Calculated properties

Q: What does strained cells' stresses (r2SCAN) give for rhombohedral In2S3 in R-3c, #167?
A: The AMSET input longitudinal modulus is 120 GPa.

Q: What does strained cells' stresses (r2SCAN) give for Ag2HgP8 in P21/c (temperature: 300, bands: hse06, carriers: holes, doping: 19)?
A: The AMSET input longitudinal modulus is 93 GPa.

Q: What does strained cells' stresses (r2SCAN+rVV10) give for HgTe6 in C2?
A: The AMSET input longitudinal modulus is 42 GPa.